First-principles data

Co3Mn7O11 (space group Pm) by r2SCAN+U → V/N 10.7 Å^3/atom
Ba2TeSe2 (space group I4/mmm), O_Se, in the growth that favours it most by r2SCAN+rVV10 with HSE06 band edges (remark: further charges may be stable) → ΔEf(q = +2) with the Fermi energy at the VBM 1.95 eV, ΔEf(q = +1) with the Fermi energy at the VBM 1.24 eV, ΔEf(q = 0) with the Fermi energy at the VBM 1.25 eV
CoRhGe2 (space group Pmc21) by r2SCAN → avg. Bader vol. (Co) 11.9 Å^3, avg. Bader vol. (Rh) 16.2 Å^3, avg. Bader vol. (Ge) 14.0 Å^3
Y2Fe7 (space group R-3m) by r2SCAN → magnetic moment 1.76 μ_B/atom
Mo4Fe3 (space group P6/mmm) by r2SCAN → incompressibility 218 GPa
C10H10N2NaO4ReS2 (space group P-1) by r2SCAN+rVV10 → average electron effective mass 9.50 m_e
AlSiSe (space group R-3m), holes by r2SCAN + SOC → maximum power factor per unit relaxation time (PF/τ) for Seebeck magnitudes ≥ 100 μV/K at 300 K 6.8 ×10¹⁰ W/(m K² s)
RhIrP6 (space group C2/m) by r2SCAN → interband ε2 at 3 eV 14, interband ε2 at 5 eV 17